First-principles data

[r2SCAN] SrAgAlF6 (P-31c): effective mass of holes in the a–b plane = 9.9 m0, c-axis hole mass mh,c = 10 m0
[SevenNet-0 (machine-learned potential)] orthorhombic HfTiCoNi (Amm2): atomic volume = 15 Å^3/atom
[r2SCAN] hexagonal Hf2Zr3C3 (P63/mmc): theoretical density = 8.82 g/cc, signed distance to the hull of all other phases (positive above) = 45 meV/atom, atomisation energy per atom = 7.40 eV per atom, electronic DOS g(EF) = 0.42 per eV per atom
[LDA] NbRh (Pm-3m): density of states within about 0.2 eV of the Fermi energy = 1.677 states/eV per atom, average Fermi velocity = 4.139 10⁵ m/s
[r2SCAN] tetragonal BaCu4Sn2 (I4/mcm): barium 5d density of states at the Fermi energy per eV per barium atom = 0.37, copper 3d density of states at the Fermi energy per eV per copper atom = 0.12, tin 5s density of states at the Fermi energy per eV per tin atom = 0.034, tin 5p density of states at the Fermi energy per eV per tin atom = 0.55
[r2SCAN] monoclinic Bi2(SeO3)2(SeO4) (C2/c), O 1s level, reference: IrO2, in space group 136: binding energy relative to the valence band maximum = 528.89 eV, XPS chemical shift = -1.11 eV, core-level shift excluding final-state screening = -2.67 eV, screening contribution to ΔEB = 1.57 eV
[r2SCAN+rVV10] orthorhombic LaYSe3 (Cmcm), (023) surface plane: E_surf = 0.8 J m-2
[r2SCAN+rVV10] I41/amd ZrSiO4(110) grown on P4/nmm SrHCl(001): work of separation (WoS) = 0.22 J m-2, shortest distance across the interface = 2.75 Å, interface dipole = -0.03 eV
[AM05] tetragonal Co3CuAl4 (P4/mmm): density of states within about 0.4 eV of the Fermi energy = 0.420 states/eV per atom
[r2SCAN+rVV10 shifted to the HSE06 gap] C9H24Al2N2 (P2/c): absorption threshold for vertical transitions at α = 1 μm⁻¹ = 6.33 eV, calculated absorption onset relative to the band gap = 0.04 eV, absorption threshold for vertical transitions at α = 10 μm⁻¹ = 6.96 eV, α_dir(589 nm) = 0.00 per μm, photovoltaic efficiency limit of a 0.5 μm film from direct optical transitions = 0.0 %
[r2SCAN] tetragonal Hf3Ru4Zn (P4/mmm): average atomic basin volume of hafnium from Bader analysis = 12.6 Å3, average atomic basin volume of ruthenium from Bader analysis = 19.5 Å3, average atomic basin volume of zinc from Bader analysis = 11.8 Å3
[r2SCAN] La2PdPt (Amm2): atomic volume = 25 Å^3/atom